Computed values

r2SCAN meta-GGA predicts that trigonal Ag3O [P-31m, No. 162] has a r2SCAN plasma frequency of 1.76 eV, a 300 K resistivity of 8-nm-wide square nanowires calculated with the r²SCAN functional of 106.7 uOhm cm, a r2SCAN electron-phonon resistivity at 77 K in the Ziman approximation of 8.37 uOhm cm, a τ_Drude (300 K, r2SCAN) of 28.2 fs, a temperature coefficient of resistivity (TCR) due to electron-phonon scattering at 300 K, calculated with r2SCAN of 0.381 % per K and a resistivity anisotropy ρ_max/ρ_min (r2SCAN) of 1.58.
the bands' velocities (r2SCAN, with PBEsol's spin-orbit correction) predicts that monoclinic Sn5Se6 [C2/m, No. 12] has a r2SCAN plasma frequency of 2.66 eV.